Ga$_2$InNAs$_2$ (No. 44) / HSE / unit-cell volume 240.4 Å³ / number of formula units Z 2
nickeline (nickel arsenide) (No. 194) / WC / unit cell volume 56.13 Å³ / number of atoms in the cell 4 / volume per atom 14.03 Å³
KBi(C$_2$O$_4$)$_2$·5H$_2$O (No. 43) / r2SCAN+rVV10 / unit cell volume 2380 Å³ / number of formula units Z 8
VMo$_2$C (No. 194) / r²SCAN / unit cell volume 105.3 Å³ / number of formula units Z 2 / volume per atom 13.17 Å³
Ti4IrPt (P4/mmm) / GGA-PBEsol / conventional cell volume 91.18 Å³ / number of formula units Z 1 / volume per atom 15.20 Å³
MoScSbO$_6$ (No. 15) / r2SCAN+rVV10 / cell volume V (72 atoms) 913.0 Å³ / volume per atom 12.68 Å³
Al$_4$Co$_2$TaTi (No. 25) / r²SCAN / unit cell volume 111.9 Å³ / number of atoms in the cell 8
Pd$_2$LaSb (No. 166) / PET-OMAD-S (machine-learned potential) / volume of the conventional unit cell (hexagonal axes) 261.8 Å³ / number of formula units Z 3
SnSi5 (P3m1) / PET-MAD-S 1.6 (machine-learned potential) / volume of the conventional unit cell (Z = 1) 134.2 Å³
FeCoSn2 (P6/mmm) / GGA-PBE / unit cell volume (Z = 3) 212.0 Å³
La$_3$Te$_2$S (No. 164) / PET-OMat-S (machine-learned potential) / conventional cell volume 185.8 Å³ / number of atoms in the cell 6
Li2AlGaSe4 (C2) / GGA-PBEsol (remark: doubtful: it relaxed to a cell whose proportions differ from the given one's by over 8%) / volume of the conventional unit cell 371.1 Å³ / number of formula units Z 2
CuPt$_2$Ti (No. 139) / PET-OMAD-S (machine-learned potential) / cell volume 112.1 Å³ / number of formula units Z 2
BiInPd$_4$Dy$_2$ (No. 123) / r²SCAN / volume of the conventional unit cell 158.0 Å³ / number of atoms in the cell 8 / volume per atom 19.75 Å³
SnCSi$_2$O$_8$ (No. 44) / MACE-MPA-0+D3(BJ) (machine-learned potential) / volume of the unit cell 248.6 Å³ / number of atoms in the cell 24
β-cristobalite silicon dioxide (No. 122) / SevenNet-l3i5 (machine-learned potential) / cell volume V (12 atoms) 188.5 Å³
W2SeTe3 (Pm) / rev-vdW-DF2 / volume of the unit cell 299.2 Å³ / number of formula units Z 2
disodium octaborate (No. 14) / HSEsol / cell volume 965.1 Å³ / number of formula units Z 4
InTeI (No. 36) / rev-vdW-DF2 / volume of the conventional unit cell 458.2 Å³ / number of atoms in the cell 12
ZnNiHfMg (No. 216) / r²SCAN / unit-cell volume (Z = 4) 251.3 Å³ / volume per atom 15.71 Å³
Ti$_2$Ga$_2$O$_7$ (No. 14) / r²SCAN / unit-cell volume (Z = 2) 275.7 Å³ / volume per atom 12.53 Å³
LaInGe (Cmcm) / r²SCAN / unit cell volume (12 atoms) 334.0 Å³ / volume per atom 27.83 Å³
Pt$_4$MoV (No. 47) / HISS / volume of the conventional unit cell (Z = 1) 86.63 Å³
Al$_4$AsP$_3$O$_{16}$ (No. 82) / GGA-PBEsol / unit cell volume 757.1 Å³ / number of atoms in the cell 48